DFT results

Q: What does r²SCAN give for Ca<sub>3</sub>Pd<sub>4</sub>Sn<sub>2</sub> [C2/m]?
A: The second-order elastic constant C<sub>11</sub> is 76.3 GPa, the second-order elastic constant C<sub>12</sub> is 45.4 GPa, the second-order elastic constant C<sub>13</sub> is 46.9 GPa, the second-order elastic constant C<sub>22</sub> is 138 GPa, the second-order elastic constant C<sub>23</sub> is 68.7 GPa and the second-order elastic constant C<sub>33</sub> is 113 GPa.

Q: What does r²SCAN give for LaAg<sub>4</sub>Si<sub>2</sub> [Cmmm]?
A: The second-order elastic constant C<sub>11</sub> is 149 GPa, the second-order elastic constant C<sub>12</sub> is 81.1 GPa, the second-order elastic constant C<sub>13</sub> is 58.7 GPa, the second-order elastic constant C<sub>22</sub> is 127 GPa, the second-order elastic constant C<sub>23</sub> is 83.9 GPa and the second-order elastic constant C<sub>33</sub> is 149 GPa.

Q: What does r²SCAN+rVV10 give for Bi<sub>4</sub>SiTe<sub>7</sub> [P-3m1]?
A: The second-order elastic constant C<sub>11</sub> is 75.4 GPa, the second-order elastic constant C<sub>12</sub> is 17.4 GPa, the second-order elastic constant C<sub>13</sub> is 19.2 GPa, the second-order elastic constant C<sub>33</sub> is 36.9 GPa, the second-order elastic constant C<sub>44</sub> is 21.9 GPa and the second-order elastic constant C<sub>14</sub> is 10.8 GPa.

Task: estimate the r²SCAN result for SrNi<sub>2</sub>GeP [I4mm].
Answer: second-order elastic constant C<sub>11</sub> 190 GPa, second-order elastic constant C<sub>12</sub> 31.6 GPa, second-order elastic constant C<sub>13</sub> 45.8 GPa, second-order elastic constant C<sub>33</sub> 58.1 GPa, second-order elastic constant C<sub>44</sub> 58.1 GPa and second-order elastic constant C<sub>66</sub> 34.3 GPa

Q: What does r²SCAN give for InAl2Ge2 [P-3m1]?
A: The second-order elastic constant C<sub>11</sub> is 103 GPa, the second-order elastic constant C<sub>12</sub> is 60.7 GPa, the second-order elastic constant C<sub>13</sub> is 28.0 GPa, the second-order elastic constant C<sub>33</sub> is 74.1 GPa, the second-order elastic constant C<sub>44</sub> is 19.2 GPa and the second-order elastic constant C<sub>14</sub> is -1.8 GPa.

Q: What does r²SCAN give for Ni<sub>3</sub>Cu [P4/mmm]?
A: The second-order elastic constant C<sub>11</sub> is 353 GPa, the second-order elastic constant C<sub>12</sub> is 92.8 GPa, the second-order elastic constant C<sub>13</sub> is 171 GPa, the second-order elastic constant C<sub>33</sub> is 266 GPa, the second-order elastic constant C<sub>44</sub> is 131 GPa and the second-order elastic constant C<sub>66</sub> is 59.5 GPa.

Q: What does r²SCAN give for AgZn<sub>3</sub>InS<sub>5</sub> [P1]?
A: The second-order elastic constant C<sub>11</sub> is 125 GPa, the second-order elastic constant C<sub>12</sub> is 45.0 GPa, the second-order elastic constant C<sub>13</sub> is 46.0 GPa, the second-order elastic constant C<sub>22</sub> is 105 GPa, the second-order elastic constant C<sub>23</sub> is 55.2 GPa and the second-order elastic constant C<sub>33</sub> is 107 GPa.

Task: estimate the r²SCAN+rVV10 result for C<sub>10</sub>H<sub>13</sub>O<sub>11</sub>Pr [P-1].
Answer: second-order elastic constant C<sub>44</sub> 8.0 GPa, second-order elastic constant C<sub>55</sub> 16.8 GPa, second-order elastic constant C<sub>66</sub> 11.5 GPa, second-order elastic constant C<sub>14</sub> -1.0 GPa, second-order elastic constant C<sub>15</sub> 0.8 GPa and second-order elastic constant C<sub>16</sub> 2.7 GPa

Task: estimate the r²SCAN result for Pd<sub>8</sub>GeAs<sub>2</sub> [C2/m].
Answer: second-order elastic constant C<sub>46</sub> 4.2 GPa

Q: What does r²SCAN+U give for Bi<sub>2</sub>MnCrO<sub>6</sub> [P1]?
A: The second-order elastic constant C<sub>11</sub> is 250 GPa, the second-order elastic constant C<sub>12</sub> is 89.5 GPa, the second-order elastic constant C<sub>13</sub> is 93.0 GPa, the second-order elastic constant C<sub>22</sub> is 220 GPa, the second-order elastic constant C<sub>23</sub> is 69.3 GPa and the second-order elastic constant C<sub>33</sub> is 148 GPa.

Q: What does r²SCAN give for Dy<sub>2</sub>Te<sub>4</sub>SO<sub>14</sub> [P-1]?
A: The second-order elastic constant C<sub>24</sub> is 7.2 GPa, the second-order elastic constant C<sub>25</sub> is 4.1 GPa, the second-order elastic constant C<sub>26</sub> is -0.4 GPa, the second-order elastic constant C<sub>34</sub> is 15.3 GPa, the second-order elastic constant C<sub>35</sub> is 5.5 GPa and the second-order elastic constant C<sub>36</sub> is 5.6 GPa.

Q: What does r²SCAN+U give for BaFeCr2O8 [C2/m]?
A: The second-order elastic constant C<sub>46</sub> is -5.4 GPa.

Q: What does r²SCAN give for Y<sub>3</sub>Pt<sub>2</sub>Sn<sub>3</sub> [Cmcm]?
A: The second-order elastic constant C<sub>44</sub> is 54.8 GPa, the second-order elastic constant C<sub>55</sub> is 53.6 GPa and the second-order elastic constant C<sub>66</sub> is 46.4 GPa.

Task: estimate the r²SCAN result for Sr<sub>3</sub>CuIrO<sub>6</sub> [C2/c].
Answer: second-order elastic constant C<sub>46</sub> -0.2 GPa

Q: What does r²SCAN+U+rVV10 give for C20H28MnNa2O26 [C2/m]?
A: The second-order elastic constant C<sub>46</sub> is 4.1 GPa.

Q: What does r²SCAN give for Nb<sub>5</sub>Si<sub>2</sub>Sb [I4/mcm]?
A: The second-order elastic constant C<sub>11</sub> is 354 GPa, the second-order elastic constant C<sub>12</sub> is 114 GPa, the second-order elastic constant C<sub>13</sub> is 115 GPa, the second-order elastic constant C<sub>33</sub> is 304 GPa, the second-order elastic constant C<sub>44</sub> is 112 GPa and the second-order elastic constant C<sub>66</sub> is 101 GPa.